First-principles data

Compound & Space group & Case & Method & Remark & Result \\
\hline
GaLa$_{3}$MgSe$_{7}$ & P6$_{3}$ & - & r2SCAN+rVV10 & - & volume 26 Å³/atom \\
PbBi2Te2Se2 & P2/m & -3% uniaxial strain along [100] & rev-vdW-DF2 & doubtful: the gap is so narrow that the bands may be inverted & hole mass (harmonic mean over directions) 0.125 m_e \\
TaZrInAl & P4mm & - & DFT-HSE06 & - & volume 19 Å³/atom \\
RuC4O4F6 & P-1 & - & DFT-HSE06 & - & sizes of the largest moments within atomic spheres (Ru) 0.76 μB \\
germanium monosulfide & P2$_{1}$/m & - & r2SCAN + SOC & The undoped crystal's own electrons and holes change the coefficient by 10 μV/K or more up to 10¹⁹ per cm³ at 600 K and up to 10¹⁹ at 900 K, and the second set's often at heavier doping and lower temperature too. Those values hang on the gap, and on giving electrons and holes the same relaxation time. r2SCAN usually makes a gap too narrow. HSE06 gives these bands a gap of 0.47 eV & undoped Seebeck coefficient with scattering by density of states (300 K) -122 μV/K; undoped Seebeck coefficient with scattering by density of states (600 K) -99 μV/K; undoped Seebeck coefficient with scattering by density of states (900 K) -98 μV/K \\
BaSnSb & P4/nmm & - & r2SCAN+rVV10 & - & permittivity at 633 nm (ε1) 2.9; permittivity at 633 nm (ε2) 8.8 \\
potassium cyanide & Cc & P = 0.5 GPa & SOGGA & - & volume 22 Å³/atom \\
BaCaLa$_{2}$Se$_{4}$ & P2/m & - & r2SCAN+rVV10 & - & plasma frequency 3.58 eV; rms Fermi velocity 5.64 ×10⁵ m/s; resistivity times mean free path 22.8 ×10⁻¹⁶ Ω m²; lowest plasma frequency 3.34 eV; highest plasma frequency 3.74 eV; resistivity times mean free path along best axis 21.6 ×10⁻¹⁶ Ω m² \\
AlGaTe$_{3}$ & Cc & Al vacancy (VAl) & r2SCAN+rVV10 with HSE06 band edges & further charges may be stable & transition level above valence band (-1/-2) 1.01 eV; transition level below conduction band (-1/-2) 0.40 eV; transition level above valence band (-2/-3) 1.25 eV; transition level below conduction band (-2/-3) 0.15 eV \\
NiO$_{6}$TaTi & P4$_{2}$nm & - & r2SCAN+U shifted to the HSE06 gap & - & refractive index at long wavelengths 2.49; electronic permittivity 6.20; refractive index at 589 nm 2.83; birefringence at long wavelengths 0.287; birefringence at 589 nm 0.355; onset of direct absorption at 1 per μm 2.28 eV \\
Al$_{5}$Cu$_{4}$Ru & Cm & neutral Cu vacancy (VCu) (next to 6 Al, 3 Cu and 1 Ru), vs. pure elements, 30 atoms/cell & r2SCAN+SOC & doubtful: it includes the strain energy of another functional's geometry & defect formation energy 1.5 eV \\
Mn3Pt4Au & Pmmm & - & DFT-r2SCAN & - & mean Bader charge (Mn) 1.01 e; mean Bader charge (Pt) -0.69 e; mean Bader charge (Au) -0.27 e \\
L12 Pt$_{3}$Zr & Pm$\bar{3}$m & - & DFT-r2SCAN & - & plasma frequency 2.37 eV; rms Fermi velocity 5.46 ×10⁵ m/s; resistivity times mean free path 61.8 ×10⁻¹⁶ Ω m² \\
AuNaSnTe$_{2}$ & P2/c & - & r2SCAN+rVV10 & - & volume 30 Å³/atom \\
Mg$_{2}$S$_{3}$Zn & Cc & - & DFT-r2SCAN & signs depend on the cell's orientation & second-harmonic coefficient (d33) -4.07 pm/V; second-harmonic coefficient (d12) -2.64 pm/V; second-harmonic coefficient (d11) 2.54 pm/V; second-harmonic coefficient (d32) 1.95 pm/V; second-harmonic coefficient (d31) 1.66 pm/V; second-harmonic coefficient (d13) -0.02 pm/V \\
Ba7In3O2 & I4/mmm & (001) surface & DFT-r2SCAN & - & adsorption energy of H by r2SCAN -0.39 eV; adsorption energy of NH2 by r2SCAN -0.25 eV; adsorption energy of H less that of NH2 by r2SCAN -0.15 eV \\
La2Ni12P7 & P-6 & (21-31) surface, no spin & DFT-r2SCAN & - & surface energy 1.3 J/m2 \\
Ge$_{2}$Pt$_{5}$Sr & Immm & - & DFT-r2SCAN & - & shear modulus 62.8 GPa; Young's modulus 167 GPa; Poisson ratio 0.33; density 14.1 g/cm³; hydrostatic bulk modulus 156 GPa; universal anisotropy index 0.47 \\
amorphous In38Al23Si20Sn19 oxide & - & - & r2SCAN+rVV10 & a learned potential made the glass & mean Born charge (Al) 2.87 e; mean Born charge (In) 3.27 e; mean Born charge (O) -1.95 e; mean Born charge (Si) 3.27 e; mean Born charge (Sn) 3.91 e \\
O$_{12}$RuY$_{6}$ & R$\bar{3}$ & - & DFT-r2SCAN & - & net moment 0.1 μB/atom \\
Cd2Hg2ZnSe5 & R3m & - & Stillinger-Weber (force field) & without LO-TO splitting & top optical phonon 309 cm-1 \\
FePO4 & Pc & - & r2SCAN+U & - & net moment 0.0 μB/atom \\
CuGd$_{3}$S$_{7}$Si & P6$_{3}$ & T = 300 K & DFT-r2SCAN & - & frequency below which heat is carried (50%) 39 cm-1; frequency below which heat is carried (90%) 90 cm-1 \\
O$_{2}$SnZn & C2/m & - & DFT-r2SCAN & - & shear modulus 15.9 GPa; Young's modulus 43.0 GPa; Poisson ratio 0.35; density 5.87 g/cm³; hydrostatic bulk modulus 38.0 GPa; universal anisotropy index 6.8 \\
ClI$_{3}$Th & C2/m & - & r2SCAN+rVV10 & - & field gradient Vzz (Th) -14.4 ×10²¹ V/m²; field gradient's asymmetry (Th) 0.27; quadrupole coupling size (Th) 1082 MHz; highest NQR line (Th) 320 MHz; field gradient Vzz (Cl) 4.83 ×10²¹ V/m²; field gradient's asymmetry (Cl) 0.95 \\
F$_{2}$HO$_{4}$PZr & P$\bar{1}$ & - & DFT-HSE06 & - & calculated least direct gap 6.58 eV \\
CrIr$_{2}$O$_{7}$ & C2/c & - & r2SCAN+rVV10 & - & energy of formation -1.2 eV/atom \\
Hf$_{4}$N$_{4}$Sc & I4/m & (001) face, 6.7 Å slab & DFT-r2SCAN & - & density of states within about 0.2 eV of the Fermi level 0.453 states/eV per atom \\
K2LiP & Cmcm & - & r2SCAN+rVV10 & - & calculated least direct gap 1.61 eV \\
KAg2PO4 & I-42m & - & DFT-r2SCAN & - & mean electron mass 0.42 m_e \\
calcium orthogermanate & Fd$\bar{3}$m & - & DFT-r2SCAN & - & energy of the cheapest swap of two unlike atoms 2.62 eV \\
Pd$_{2}$Pt$_{2}$Rh & C2/m & - & DFT-r2SCAN & - & volume 15 Å³/atom \\